| compound | symmetry | theory | result |
|---|---|---|---|
| CrPd14Bi | #123 | r²SCAN | V_zz at the Cr nucleus 1.06 ×10²¹ V/m²; quadrupole asymmetry parameter for chromium 0.00; magnitude of the Cr quadrupole coupling constant 3.85 MHz; maximum chromium nuclear quadrupole resonance (NQR) frequency 1.92 MHz; V_zz at the Bi nucleus -5.34 ×10²¹ V/m²; quadrupole asymmetry parameter for bismuth 0.00 |
| LaPoCl | #129 | r²SCAN+rVV10 | V_zz at the Cl nucleus 3.92 ×10²¹ V/m²; quadrupole asymmetry parameter for chlorine 0.00; magnitude of the Cl quadrupole coupling constant 7.74 MHz; maximum chlorine nuclear quadrupole resonance (NQR) frequency 3.87 MHz |
| Ca2SnBi | #123 | r²SCAN+rVV10 | V_zz at the Bi nucleus -56.3 ×10²¹ V/m²; quadrupole asymmetry parameter for bismuth 0.00; magnitude of the Bi quadrupole coupling constant 575 MHz; maximum bismuth nuclear quadrupole resonance (NQR) frequency 95.8 MHz |
| C6H16Cl4CoN2 | #15 | r²SCAN+rVV10 | V_zz at the N nucleus -1.89 ×10²¹ V/m²; quadrupole asymmetry parameter for nitrogen 0.96; magnitude of the N quadrupole coupling constant 0.935 MHz; maximum nitrogen nuclear quadrupole resonance (NQR) frequency 0.927 MHz; V_zz at the Co nucleus -1.93 ×10²¹ V/m²; quadrupole asymmetry parameter for cobalt 0.29 |
| ThCoC2 | Amm2 | r²SCAN | V_zz at the Th nucleus -20.3 ×10²¹ V/m²; quadrupole asymmetry parameter for thorium 0.15; magnitude of the Th quadrupole coupling constant 1527 MHz; maximum thorium nuclear quadrupole resonance (NQR) frequency 456 MHz; V_zz at the Co nucleus 4.41 ×10²¹ V/m²; quadrupole asymmetry parameter for cobalt 0.07 |
| Sr2Pt4Ge3P | #115 | r²SCAN | V_zz at the Sr nucleus 0.79 ×10²¹ V/m²; quadrupole asymmetry parameter for strontium 0.72; magnitude of the Sr quadrupole coupling constant 5.80 MHz; maximum strontium nuclear quadrupole resonance (NQR) frequency 0.924 MHz; V_zz at the P nucleus -3.77 ×10²¹ V/m²; quadrupole asymmetry parameter for phosphorus 0.00 |
| La8NiCu2 | #12 | r²SCAN | V_zz at the Ni nucleus 1.93 ×10²¹ V/m²; quadrupole asymmetry parameter for nickel 0.87; magnitude of the Ni quadrupole coupling constant 7.55 MHz; maximum nickel nuclear quadrupole resonance (NQR) frequency 4.23 MHz; V_zz at the Cu nucleus -2.40 ×10²¹ V/m²; quadrupole asymmetry parameter for copper 0.38 |
| Y3BC3 | #63 | r²SCAN | V_zz at the B nucleus -3.25 ×10²¹ V/m²; quadrupole asymmetry parameter for boron 0.06; magnitude of the B quadrupole coupling constant 3.19 MHz; maximum boron nuclear quadrupole resonance (NQR) frequency 1.59 MHz |